Computed values

Al8Pd4Ce (#139) / r2SCAN meta-GGA / unit cell volume (Z = 2): 424.6 Å³
Ga2O3 (P-3m1) / r2SCAN+rVV10 / cell volume V: 51.45 Å³ / number of formula units Z: 1
ordered GeS0.25Se0.75 (#6) / rev-vdW-DF2 / volume of the conventional unit cell: 182.0 Å³ / number of atoms in the cell: 8
C4N5S3 (#2) / rVV10 / volume of the unit cell: 325.2 Å³ / number of formula units Z: 2
RhFe4Hf (#216) / r2SCAN meta-GGA / cell volume (Z = 4): 324.7 Å³ / volume per atom: 13.53 Å³
Rh5As2 (#63) / r2SCAN+rVV10 / conventional cell volume (28 atoms): 421.4 Å³
V2Nb3Ge (#131) / r2SCAN meta-GGA / volume of the conventional unit cell: 385.7 Å³ / number of atoms in the cell: 24 / volume per atom: 16.07 Å³
InNaSe2 (#166) / revTPSS / cell volume (hexagonal axes, 12 atoms): 289.6 Å³
Pr4Al3Si (Pmm2) / r2SCAN meta-GGA / unit-cell volume: 221.4 Å³ / number of atoms in the cell: 8
MnKSe2 (#119) / r2SCAN meta-GGA / unit cell volume (8 atoms): 213.9 Å³
CdPbSe2 (#123) / PET-OMat-S (machine-learned potential) / volume of the unit cell: 108.2 Å³ / number of formula units Z: 1
Nb3Se2 (#139) / r2SCAN+D4 / unit cell volume (Z = 2): 197.9 Å³